DFT results

Crystal & Symmetry & System & Functional & Remark & Result & lab value \\
\hline
N$_{7}$P$_{3}$Sr$_{3}$ & P2/c & - & DFT-r2SCAN & - & entropy of lattice vibrations at 50 K 16 J/(mol K); entropy of lattice vibrations at 100 K 58 J/(mol K); entropy of lattice vibrations at 200 K 146 J/(mol K); entropy of lattice vibrations at 298 K 221 J/(mol K); entropy of lattice vibrations at 600 K 395 J/(mol K); entropy of lattice vibrations at 1000 K 546 J/(mol K) & - \\
Ba$_{2}$CuF$_{2}$O$_{2}$ & I4/mmm & under an applied pressure of 8 GPa & PBEsol+DMFT & doubtful: the run may have ended in a false, metastable or unconverged electronic or spin state & γ$_{el}$ 14.525 mJ/(mol K²) & - \\
Ge$_{3}$La$_{2}$Ni$_{4}$P & P-4m2 & - & DFT-r2SCAN & - & energy above the convex hull 47 meV per atom; E$_{coh}$ 4.91 eV atom⁻¹; density of states at the Fermi energy 0.60 per eV per atom; Sommerfeld parameter γ from the bare DOS at E$_{F}$ 14.1 mJ/(mol K²); ρ 7.56 g/cm³ & - \\
WRu2Ni & P4/mmm & - & PBEsol+DMFT & - & γ$_{el}$ 6.620 mJ/(mol K²) & - \\
Bi$_{2}$NiO$_{6}$ & P4$_{2}$/mnm & (0 0 1) slab, 4.9 Å slab & PBEsol+DMFT & - & γ$_{el}$ 12.627 mJ/(mol K²) & - \\
Fe$_{4}$IrMo & F-43m & - & DFT-r2SCAN & - & energy above the convex hull 147 meV per atom; E$_{coh}$ 5.21 eV atom⁻¹; density of states at the Fermi energy 0.76 per eV per atom; Sommerfeld parameter γ from the bare DOS at E$_{F}$ 10.80 mJ/(mol K²); ρ 11.28 g/cm³; DFT+SOC formation energy 0.023 eV atom⁻¹ & - \\
Pd5CuSb & P4/mmm & - & DFT-r2SCAN & - & energy above the convex hull 59 meV per atom; E$_{coh}$ 4.08 eV atom⁻¹; density of states at the Fermi energy 0.52 per eV per atom; Sommerfeld parameter γ from the bare DOS at E$_{F}$ 8.54 mJ/(mol K²); ρ 10.46 g/cm³; DFT+SOC formation energy -0.228 eV atom⁻¹ & - \\
MnSbSe$_{4}$ & C2/m & - & r2SCAN+rVV10 & - & energy above the convex hull 39 meV per atom; E$_{coh}$ 3.27 eV atom⁻¹; density of states at the Fermi energy 0.26 per eV per atom; Sommerfeld parameter γ from the bare DOS at E$_{F}$ 3.72 mJ/(mol K²); ρ 5.70 g/cm³; DFT+SOC formation energy -0.421 eV atom⁻¹ & - \\
AlCo$_{2}$Ta & Fm-3m & -0.75% (001) biaxial strain & PBEsol+DMFT & - & γ$_{el}$ 20.208 mJ/(mol K²) & - \\
HfNbTa & P3m1 & - & PBEsol+DMFT & - & γ$_{el}$ 9.399 mJ/(mol K²) & - \\
CuLiPuS$_{3}$ & P2$_{1}$/m & - & DFT-r2SCAN & - & energy above the convex hull 28 meV per atom; E$_{coh}$ 4.28 eV atom⁻¹; density of states at the Fermi energy 0.35 per eV per atom; Sommerfeld parameter γ from the bare DOS at E$_{F}$ 4.98 mJ/(mol K²); ρ 6.00 g/cm³; DFT+SOC formation energy -1.346 eV atom⁻¹ & - \\
CFe$_{3}$Mg & Pm-3m & - & PBEsol+DMFT & - & γ$_{el}$ 64.95 mJ/(mol K²) & - \\
Co3Ni & P-6m2 & at 4 GPa & PBEsol+DMFT & - & γ$_{el}$ 51.36 mJ/(mol K²) & - \\
CuNi & P4/nmm & - & DFT-r2SCAN & - & energy above the convex hull 30 meV per atom; E$_{coh}$ 4.24 eV atom⁻¹; density of states at the Fermi energy 0.68 per eV per atom; Sommerfeld parameter γ from the bare DOS at E$_{F}$ 3.20 mJ/(mol K²); ρ 9.26 g/cm³ & - \\
La2Au5Zn3 & Ibam & - & DFT-r2SCAN & - & energy above the convex hull 33 meV per atom; E$_{coh}$ 3.57 eV atom⁻¹; density of states at the Fermi energy 0.49 per eV per atom; Sommerfeld parameter γ from the bare DOS at E$_{F}$ 11.5 mJ/(mol K²); ρ 11.6 g/cm³; DFT+SOC formation energy -0.646 eV atom⁻¹ & - \\
Cr3Si-type Nb$_{3}$Si & - & - & r2SCAN, harmonic, at constant volume & - & r2SCAN harmonic phonon heat capacity at 298 K 93.6 J/(mol K) & - \\
Nb & Fddd & - & PBEsol+DMFT & - & γ$_{el}$ 3.157 mJ/(mol K²) & Nb (bcc, Im-3m): Sommerfeld coefficient = 7.66 mJ/(mol K²) \\
AsEuLi & Pnma & - & DFT-r2SCAN & - & energy above the convex hull 0.0 meV per atom; E$_{coh}$ 3.42 eV atom⁻¹; density of states at the Fermi energy 0.13 per eV per atom; Sommerfeld parameter γ from the bare DOS at E$_{F}$ 0.96 mJ/(mol K²); ρ 5.91 g/cm³ & - \\
Al$_{3}$IrSc$_{2}$ & R-3m & - & DFT-r2SCAN & - & energy above the convex hull 56 meV per atom; E$_{coh}$ 5.14 eV atom⁻¹; density of states at the Fermi energy 0.62 per eV per atom; Sommerfeld parameter γ from the bare DOS at E$_{F}$ 8.70 mJ/(mol K²); ρ 5.90 g/cm³; DFT+SOC formation energy -0.810 eV atom⁻¹ & - \\
SrAuInGa2 & Imm2 & - & DFT-r2SCAN & - & energy above the convex hull 15 meV per atom; E$_{coh}$ 3.23 eV atom⁻¹; density of states at the Fermi energy 0.32 per eV per atom; Sommerfeld parameter γ from the bare DOS at E$_{F}$ 3.80 mJ/(mol K²); ρ 7.86 g/cm³; DFT+SOC formation energy -0.577 eV atom⁻¹ & - \\
Sc2Ni2In & P4/mbm & - & DFT-r2SCAN & - & energy above the convex hull 14 meV per atom; E$_{coh}$ 4.48 eV atom⁻¹; density of states at the Fermi energy 0.53 per eV per atom; Sommerfeld parameter γ from the bare DOS at E$_{F}$ 6.25 mJ/(mol K²); ρ 6.33 g/cm³ & - \\
Au$_{2}$SbSn & P4/mmm & - & DFT-r2SCAN & - & energy above the convex hull 30 meV per atom; E$_{coh}$ 3.22 eV atom⁻¹; density of states at the Fermi energy 0.44 per eV per atom; Sommerfeld parameter γ from the bare DOS at E$_{F}$ 4.12 mJ/(mol K²); ρ 11.4 g/cm³; DFT+SOC formation energy -0.056 eV atom⁻¹ & - \\
Tm5Ir4Si10 & P4/mbm & - & DFT-r2SCAN & 4f levels left out & energy above the convex hull 6 meV per atom; density of states at the Fermi energy 0.34 per eV per atom; Sommerfeld parameter γ from the bare DOS at E$_{F}$ 15.4 mJ/(mol K²); ρ 9.54 g/cm³; DFT+SOC formation energy -0.949 eV atom⁻¹ & - \\
B$_{2}$Hf$_{2}$Ru$_{5}$Ta & P4/mbm & - & DFT-r2SCAN & - & energy above the convex hull 0.0 meV per atom; E$_{coh}$ 7.20 eV atom⁻¹; density of states at the Fermi energy 0.30 per eV per atom; Sommerfeld parameter γ from the bare DOS at E$_{F}$ 7.0 mJ/(mol K²); ρ 12.95 g/cm³; DFT+SOC formation energy -0.752 eV atom⁻¹ & - \\